DFT results

Calculations on the (12-30) surface of MoO3 [P63/m] with r2SCAN+U+rVV10 yield a surface energy of 0.46 J/m2.

With r2SCAN, we obtain for Ti$_6$InBi (111) [Pm$\bar{3}$, #200] a surface energy of 1.69 J/m2.

Calculations on BaIrIn$_4$ (100) [Pmma, #51] (half a layer of In termination above In and BaIrIn) with r2SCAN yield a surface energy of 0.94 J/m2.

Calculations on the (111) surface of LiMg2Ni [Fm-3m] (no spin) with r2SCAN yield a surface energy of 0.99 J/m2.